Q: What does r2SCAN give for La3PdN (Pnma, no. 62)?
A: The stiffness matrix element C11 is 104 GPa, the stiffness matrix element C12 is 56.5 GPa, the stiffness matrix element C13 is 57.7 GPa, the stiffness matrix element C22 is 103 GPa, the stiffness matrix element C23 is 59.3 GPa and the stiffness matrix element C33 is 99.7 GPa.

Task: estimate the r2SCAN result for TiRuTe (F-43m, no. 216).
Answer: stiffness matrix element C11 241 GPa, stiffness matrix element C12 117 GPa and stiffness matrix element C44 58.0 GPa

Task: estimate the r2SCAN result for CaMgGe2O6 (C2/c, no. 15).
Answer: stiffness matrix element C11 172 GPa, stiffness matrix element C12 63.2 GPa, stiffness matrix element C13 64.8 GPa, stiffness matrix element C22 155 GPa, stiffness matrix element C23 81.4 GPa and stiffness matrix element C33 231 GPa

Task: estimate the r²SCAN+rVV10 result for C10H7Br2NO2 (P-1, no. 2).
Answer: stiffness matrix element C44 3.6 GPa, stiffness matrix element C55 10.7 GPa, stiffness matrix element C66 2.6 GPa, stiffness matrix element C14 1.8 GPa, stiffness matrix element C15 9.6 GPa and stiffness matrix element C16 1.5 GPa

Q: What does r2SCAN give for GdNb2O6 (P-1, no. 2)?
A: The stiffness matrix element C11 is 187 GPa, the stiffness matrix element C12 is 93.0 GPa, the stiffness matrix element C13 is 102 GPa, the stiffness matrix element C22 is 179 GPa, the stiffness matrix element C23 is 70.8 GPa and the stiffness matrix element C33 is 235 GPa.

Q: What does r2SCAN give for ordered LaGe0.5Si0.5 (C2/m, no. 12)?
A: The stiffness matrix element C11 is 83.6 GPa, the stiffness matrix element C12 is 46.5 GPa, the stiffness matrix element C13 is 41.4 GPa, the stiffness matrix element C22 is 114 GPa, the stiffness matrix element C23 is 49.9 GPa and the stiffness matrix element C33 is 130 GPa.

Q: What does r2SCAN give for Eu2(CO3)3 (C2, no. 5)?
A: The stiffness matrix element C11 is 83.1 GPa, the stiffness matrix element C12 is 16.9 GPa, the stiffness matrix element C13 is 55.9 GPa, the stiffness matrix element C22 is 118 GPa, the stiffness matrix element C23 is 22.8 GPa and the stiffness matrix element C33 is 99.6 GPa.

Task: estimate the r2SCAN result for HfZrCoAs (P2_1/m, no. 11).
Answer: stiffness matrix element C11 289 GPa, stiffness matrix element C12 97.0 GPa, stiffness matrix element C13 83.1 GPa, stiffness matrix element C22 235 GPa, stiffness matrix element C23 105 GPa and stiffness matrix element C33 211 GPa

Q: What does r2SCAN give for Ni4Al3Ge (R3)?
A: The stiffness matrix element C11 is 283 GPa, the stiffness matrix element C12 is 107 GPa, the stiffness matrix element C13 is 116 GPa, the stiffness matrix element C33 is 301 GPa, the stiffness matrix element C44 is 90.1 GPa and the stiffness matrix element C14 is 10.8 GPa.

Q: What does r2SCAN give for Zr6RuZn (I4/mmm)?
A: The stiffness matrix element C11 is 165 GPa, the stiffness matrix element C12 is 89.9 GPa, the stiffness matrix element C13 is 92.4 GPa, the stiffness matrix element C33 is 143 GPa, the stiffness matrix element C44 is 65.1 GPa and the stiffness matrix element C66 is 53.7 GPa.

Task: estimate the r²SCAN+U result for Ag2NiRhO4 (P2/m, no. 10).
Answer: stiffness matrix element C11 208 GPa, stiffness matrix element C12 82.9 GPa, stiffness matrix element C13 103 GPa, stiffness matrix element C22 214 GPa, stiffness matrix element C23 103 GPa and stiffness matrix element C33 360 GPa

Q: What does r²SCAN+rVV10 give for Y6Ge3TeSe2 (C2/m, no. 12)?
A: The stiffness matrix element C11 is 155 GPa, the stiffness matrix element C12 is 25.0 GPa, the stiffness matrix element C13 is 28.6 GPa, the stiffness matrix element C22 is 127 GPa, the stiffness matrix element C23 is 57.6 GPa and the stiffness matrix element C33 is 124 GPa.

Task: estimate the r2SCAN result for La6CrSn2S14 (P1, no. 1).
Answer: stiffness matrix element C44 32.3 GPa, stiffness matrix element C55 35.5 GPa, stiffness matrix element C66 34.1 GPa, stiffness matrix element C14 0.2 GPa, stiffness matrix element C15 0.5 GPa and stiffness matrix element C16 -1.6 GPa

Task: estimate the r2SCAN result for Ba6SrCa8 (R-3, no. 148).
Answer: stiffness matrix element C15 -0.8 GPa

Task: estimate the r²SCAN+rVV10 result for Au3Sn2Sb2 (C2/m, no. 12).
Answer: stiffness matrix element C46 9.7 GPa

Task: estimate the r2SCAN result for Sc3Ru3As2P (P-62m, no. 189).
Answer: stiffness matrix element C11 311 GPa, stiffness matrix element C12 108 GPa, stiffness matrix element C13 103 GPa, stiffness matrix element C33 291 GPa and stiffness matrix element C44 95.7 GPa